Computed values

| crystal | space group | system | theory | result |
|---|---|---|---|---|
| SrN3I | P2_1/m, #11 | - | r2SCAN+D3(BJ) | lowest optical phonon at the zone centre (negative if imaginary) 54.01 cm⁻¹; mean electronic relative permittivity 3.583; long-wavelength refractive index (mean over directions) 1.893 |
| KRbMgZn2Se4 | Cm | - | DFT-PBEsol | lowest optical phonon at the zone centre (negative if imaginary) 57.04 cm⁻¹; mean electronic relative permittivity 5.414; long-wavelength refractive index (mean over directions) 2.327 |
| In6NP4As | R3, #146 | biaxially strained by -2% in the (0001) plane | DFT (r2SCAN) | lowest optical phonon at the zone centre (negative if imaginary) 52.67 cm⁻¹ |
| BiKSe2 | R3m, #160 | - | DFT-PBEsol | lowest optical phonon at the zone centre (negative if imaginary) 67.10 cm⁻¹; mean electronic relative permittivity 9.306; long-wavelength refractive index (mean over directions) 3.051 |
| ScBa2O3Cl | P4/nmm, #129 | - | DFT (r2SCAN) | lowest optical phonon at the zone centre (negative if imaginary) 43.19 cm⁻¹; mean electronic relative permittivity 3.764; long-wavelength refractive index (mean over directions) 1.940; birefringence (extraordinary less ordinary index) -0.011 |
| CdNaAsO4 | I-4, #82 | lattice fixed to that of NaZnAsO4 | DFT (r2SCAN) | lowest optical phonon at the zone centre (negative if imaginary) 117.7 cm⁻¹; mean electronic relative permittivity 2.982; long-wavelength refractive index (mean over directions) 1.727; birefringence (extraordinary less ordinary index) 0.021 |
| Ga2Rb2SiGe | P-6m2, #187 | biaxially strained by +1% in the (0001) plane | BEEF-vdW | lowest optical phonon at the zone centre (negative if imaginary) 29.37 cm⁻¹ |
| SnBeBaO4 | Cm, #8 | - | SevenNet-0+D3(BJ) (machine-learned potential) | lowest optical phonon at the zone centre (negative if imaginary) -44.13 cm⁻¹ |